Q: What does hybrid DFT (HSE06) give for the (11-20) surface plane of CsAgTeCl6 (#149) (6.9 Å thick film)?
A: The computed electronic band gap is 3.3 eV.

Task: estimate the DD-RSH-CAM with spin-orbit coupling result for AgCd2AlTe4 (#121).
Answer: computed electronic band gap 2.0 eV

Task: estimate the vdW-DF2 result for Mn2Fe5Pt (#99).
Answer: computed electronic band gap 0.0 eV

Task: estimate the DFT (r2SCAN) result for MgSbF5 (#15).
Answer: computed electronic band gap 4.9 eV

Q: What does hybrid DFT (HSE06) give for W2B (#140)?
A: The computed electronic band gap is 0.0 eV.
Measurements on W2B (I4/mcm) find a band gap of 0 eV (a metal, no gap).

Task: estimate the hybrid DFT (HSE06) result for CsScGeBr6 (#149).
Answer: computed electronic band gap 3.9 eV

Q: What does hybrid DFT (HSE06) give for Au2Zn3Sn2 (#194)?
A: The computed electronic band gap is 0.0 eV.

Task: estimate the hybrid DFT (HSE06) result for Hf2TiO6 (#14).
Answer: computed electronic band gap 4.8 eV

Task: estimate the DFT (r2SCAN) result for Zr4AlSnN2 (#187).
Answer: computed electronic band gap 0.0 eV

Q: What does HISS+SOC give for BaBi2ZrO6 (R-3) (at 3 GPa)?
A: The computed electronic band gap is 4.0 eV.

Task: estimate the hybrid DFT (HSE06) result for Ti3ZnAl2 (#123).
Answer: computed electronic band gap 0.0 eV

Task: estimate the HISS result for the (11-20) surface plane of Cd2Zn2S3Se (#160) (10.0 Å thick film).
Answer: computed electronic band gap 3.1 eV

Q: What does PBEsol+SOC give for Hf4CoZn (#123)?
A: The computed electronic band gap is 0.0 eV.

Q: What does DFT (r2SCAN) give for Zn2SiS4 (#82)?
A: The computed electronic band gap is 3.2 eV.

Q: What does hybrid DFT (HSE06) give for FrCl (#221)?
A: The computed electronic band gap is 5.9 eV.

Task: estimate the hybrid DFT (HSE06) result for InAl5As5Sb (#8) (+1.6% [010] uniaxial strain).
Answer: computed electronic band gap 1.7 eV

Task: estimate the hybrid DFT (HSE06) result for MgBi2O6 (P-31m).
Answer: computed electronic band gap 1.8 eV
Measurements on MgBi2O6 (P42/mnm) find an optical gap of 1.8 eV (diffuse reflectance).

Task: estimate the DFT (r2SCAN) result for Cs2BaCu2H6 (#12).
Answer: computed electronic band gap 1.5 eV

Q: What does r2SCAN0 give for ErPdBi (#216) (remark: 4f levels left out)?
A: The computed electronic band gap is 0.9 eV.

Q: What does hybrid DFT (HSE06) give for RbTl2TaF8 (#10)?
A: The computed electronic band gap is 4.2 eV.

Task: estimate the MS1 result for PNBrCl (#8) ((1,1) superlattice).
Answer: computed electronic band gap 4.6 eV

Q: What does r2SCAN+rVV10 give for CsNaSr2Cl6 (#146)?
A: The computed electronic band gap is 5.7 eV.

Task: estimate the DFT (r2SCAN) result for TaN (#109).
Answer: computed electronic band gap 0.8 eV
When TaN (ε, hexagonal B35) is measured, the band gap is 0 eV (a metal, no gap).

Task: estimate the hybrid DFT (HSE06) result for YGaTe3 (#40).
Answer: computed electronic band gap 1.0 eV

Q: What does hybrid DFT (HSE06) give for BiAlF6 (#148) (under an applied pressure of 8 GPa)?
A: The computed electronic band gap is 7.0 eV.

Task: estimate the HISS result for Cd3GeI8 (#166) (+1% isotropic strain within the (0001) plane).
Answer: computed electronic band gap 2.8 eV

Task: estimate the hybrid DFT (HSE06) result for CeHf7O16 (#2).
Answer: computed electronic band gap 3.8 eV

Q: What does HISS give for RbLiZnS2 (#15) (+1.5% isotropic strain within the (100) plane)?
A: The computed electronic band gap is 4.2 eV.

Task: estimate the HISS result for AgCuHgGeSe4 (#82).
Answer: computed electronic band gap 0.9 eV

Task: estimate the r2SCAN+rVV10 result for VCuAl2 (#123).
Answer: computed electronic band gap 0.0 eV

Task: estimate the hybrid DFT (HSE06) result for Eu2CdAs2 (#36).
Answer: computed electronic band gap 0.5 eV

Q: What does DFT (r2SCAN) give for PuRe2SiC (#63)?
A: The computed electronic band gap is 0.0 eV.